Crystal & Symmetry & Method & Result \\
\hline
TaS & P$\bar{6}$m2 & DFT (r2SCAN) & conventional cell volume 30.68 Å³; number of formula units Z 1; volume per atom 15.34 Å³ \\
InBSb2 & R3m & DFT (r2SCAN) & unit cell volume (hexagonal axes) 315.3 Å³; number of formula units Z 3 \\
Si$_{5}$GeP$_{8}$ & Pm & DFT (PBEsol) & volume of the conventional unit cell 278.0 Å³; number of formula units Z 1 \\
La$_{4}$PtAg$_{3}$ & Pmm2 & DFT (r2SCAN) & unit cell volume (Z = 1) 223.0 Å³; volume per atom 27.88 Å³ \\
Ga$_{2}$Sn$_{4}$BiAs & Aem2 & DFT (r2SCAN) & cell volume V 1008 Å³; number of atoms in the cell 32 \\
rock-salt NbC & Fm-3m & vdW-DF3-opt2 & unit cell volume 89.28 Å³; number of formula units Z 4 \\
elpasolite-type Cs$_{2}$AgInF$_{6}$ & - & DFT (PBEsol) & volume of the conventional unit cell 732.0 Å³; number of formula units Z 4 \\
rutile RuO$_{2}$ & - & DFT (PBEsol) & volume of the unit cell (Z = 2) 61.67 Å³ \\
NaAg$_{2}$CrBr$_{6}$ & R3 & r2SCAN+U+rVV10 & cell volume V (hexagonal axes, Z = 3) 779.4 Å³; volume per atom 25.98 Å³ \\
Y$_{2}$InN$_{3}$ & Immm & PET-OMat-S+D3(BJ) (machine-learned potential) & unit cell volume (Z = 2) 166.6 Å³ \\
NaLiSe & Pnma & r2SCAN+rVV10 & unit cell volume (12 atoms) 230.6 Å³; volume per atom 19.22 Å³ \\
B2 LuAu & Pm$\bar{3}$m & DFT (PBEsol) & unit cell volume (2 atoms) 42.11 Å³ \\
K$_{2}$CdThTeS$_{3}$ & Pm & r2SCAN+D4 & unit cell volume 233.8 Å³; number of atoms in the cell 8 \\
LiGa3O5 & Cm & DFT (r2SCAN) & conventional cell volume 356.8 Å³; number of formula units Z 4 \\
InAl$_{3}$PSb$_{3}$ & R3m & DFT (PBEsol) & unit cell volume (hexagonal axes) 670.6 Å³; number of formula units Z 3 \\
BiSbS$_{3}$ & Cm & r2SCAN+D3(BJ) & unit-cell volume 512.6 Å³; number of atoms in the cell 20 \\
Ti$_{3}$CuAu$_{2}$ & Pmma & DFT (r2SCAN) & cell volume V 192.1 Å³; number of atoms in the cell 12 \\
Rh$_{3}$NiAl$_{6}$ & P3m1 & DFT (PBEsol) & unit cell volume (Z = 1) 148.2 Å³; volume per atom 14.82 Å³ \\
Ti$_{5}$Bi$_{4}$ & I4/m & DFT (r2SCAN) & cell volume (Z = 2) 431.3 Å³ \\
C$_{7}$H$_{3}$ClN$_{2}$O$_{2}$ & P$\bar{1}$ & r2SCAN+D3(BJ)-ATM & unit cell volume (30 atoms) 368.5 Å³ \\
green phase BaTm$_{2}$CuO$_{5}$ & - & DFT (PBEsol) & unit cell volume 464.8 Å³; number of formula units Z 4; volume per atom 12.91 Å³ \\
CuNiGeS$_{4}$ & Imma & DFT (r2SCAN) & cell volume 469.6 Å³; number of atoms in the cell 28; volume per atom 16.77 Å³ \\
HfSnSe$_{2}$Te$_{2}$ & P$\bar{3}$m1 & rev-vdW-DF2 & volume of the conventional unit cell (6 atoms) 173.8 Å³ \\
AlB2-type YB$_{2}$ & - & DFT (PBE) & volume of the unit cell 36.30 Å³; number of formula units Z 1 \\
Ba$_{2}$CdZnO$_{4}$ & Cm & DFT (r2SCAN) & volume of the conventional unit cell 265.4 Å³; number of atoms in the cell 16 \\
Cd$_{3}$ZnS$_{4}$ & Pm & PET-MAD-S 1.6 (machine-learned potential) & volume of the unit cell 190.3 Å³; number of formula units Z 1 \\
SiGe$_{5}$Sb$_{8}$ & Pm & DFT (PBEsol) & conventional cell volume 453.1 Å³; number of formula units Z 1 \\
rocksalt InN & - & hybrid DFT (HSE06) & unit cell volume 99.76 Å³; number of atoms in the cell 8; volume per atom 12.47 Å³ \\
delafossite ScAgO2 & R-3m & DFT (PBEsol) & conventional cell volume (hexagonal axes, 12 atoms) 162.9 Å³ \\
Mg$_{5}$Hg$_{2}$Se$_{3}$Te$_{4}$ & R3m & hybrid DFT (HSE06) & unit cell volume (hexagonal axes, Z = 3) 1300 Å³; volume per atom 30.96 Å³ \\
Zr$_{2}$Ge & P4/nmm & DFT (PBEsol) & unit-cell volume 116.9 Å³; number of formula units Z 2; volume per atom 19.48 Å³ \\
ScZr$_{2}$NbC$_{4}$ & Imma & r2SCAN+rVV10 & unit cell volume 394.6 Å³; number of atoms in the cell 32 \\